Calculated properties

Crystal	Symmetry	Method	Bulk modulus [GPa]
ordered Mg₀.₅Hg₀.₅S	P3m1, No. 156	MACE-MPA-0+D3(BJ) (machine-learned potential)	56
Mn(IO3)2	P21	DFT (r2SCAN)	31
Al4P3As	Pmm2	GFN1-xTB (tight binding)	70
WSbI	P63mc	r2SCAN+rVV10	44
CuNiAuO₄	Imma, No. 74	r2SCAN+U	163
BaNi₃(CO₃)₄	R32, No. 155	r2SCAN+U	116
V₈Ga₂PbSi	I4/mmm, No. 139	PET-OMAD-S (machine-learned potential)	160
inverse spinel nickel gallate	Imma, No. 74	r2SCAN+U	193